Within r²SCAN shifted to the HSE06 gap, the barium lead fluoride Ba4PbF10 (I4/mmm, #139) is found to have a photon energy hν at the 1 per micron onset of direct absorption of 6.90 eV, a calculated E_onset − Eg of 1.20 eV, a photon energy hν at the 10 per micron onset of direct absorption of 6.93 eV, an α_dir(589 nm) of 0.00 per μm and a maximum theoretical PV efficiency for a 0.5-micrometer-thick absorber (direct absorption only) of 0.0 %.

Within r²SCAN+rVV10 shifted to the HSE06 gap, PuBr3-type NpBr3 is found to have a photon energy hν at the 1 per micron onset of direct absorption of 3.07 eV, a calculated E_onset − Eg of 0.06 eV, a photon energy hν at the 10 per micron onset of direct absorption of 3.13 eV, an α_dir(589 nm) of 0.00 per μm and a maximum theoretical PV efficiency for a 0.5-micrometer-thick absorber (direct absorption only) of 3.7 %.